the 2D heterostructure GaTe/SnS₂ was studied in r²SCAN+rVV10 with HSE06 band edges (remark: this method failed a lab check: barrier for holes), where its VBM of the bottom layer relative to the top layer equals -1.713 eV. amorphous Si55Mg45 oxynitride with 32% N was studied in a learned potential, where its volumetric mass density equals 2.790 g/cm3, its number density equals 83.676 atoms/nm³ and its mean cationic coordination number equals 4.350.